| Crystal | Space group | Method | Result |
|---|---|---|---|
| NaRuF6 | #149 | DFT (PBEsol) | unit cell volume (Z = 1) 119.5 Å³ |
| Mg2CdSn2Te5 | #160 | HISS | unit cell volume (hexagonal axes) 1134 Å³; number of atoms in the cell 30 |
| Na4SeS | #123 | PET-OMat-S (machine-learned potential) | unit-cell volume 151.1 Å³; number of formula units Z 1; volume per atom 25.19 Å³ |
| Si2GeSn | #40 | r²SCAN-L | volume of the conventional unit cell 387.5 Å³; number of formula units Z 4 |
| NaIr(SO4)2 | C2/m | DFT (r2SCAN) | unit cell volume 293.8 Å³; number of atoms in the cell 24 |
| monoclinic CuO | #15 | HSE06+D3 | conventional cell volume (8 atoms) 80.16 Å³ |
| Cs2ScTlCl6 | #225 | MACE-MPA-0 (machine-learned potential) | unit cell volume (40 atoms) 1417 Å³ |
| Co4P4SeS3 | #146 | optPBE-vdW | unit-cell volume (hexagonal axes, 36 atoms) 501.9 Å³ |